1. Cr2F5 (chromium fluoride) (Cmmm, no. 65): PBE net moment 0.00 μB/formula unit
2. GdRhIrSi2 (gadolinium rhodium iridium silicide) (P4/nmm, no. 129): r²SCAN net moment 0.00 μB/formula unit
3. Ti2SnSi3 (titanium tin silicide) (Pmmn, no. 59): r²SCAN total spin moment 0.00 μB/formula unit
4. NdTeSe2O (P4/nmm, no. 129): HSE06 (remark: another spin order may be lower) total magnetic moment 3.04 μB/formula unit
5. Y2Co3GaO8 (yttrium cobalt gallium oxide) (P-1, no. 2): r²SCAN magnetic moment 0.00 μB/formula unit
6. LiSb2 (P4/mbm): r²SCAN net magnetic moment 0.00 μB/formula unit
7. Rb2LiCuCl4 (rubidium lithium copper chloride) (Fddd, no. 70): PBE total magnetic moment 0.00 μB/formula unit
8. Sc2TaC2 (scandium tantalum carbide) (P-3m1, no. 164): r2SCAN+D4 net magnetic moment 0.00 μB/formula unit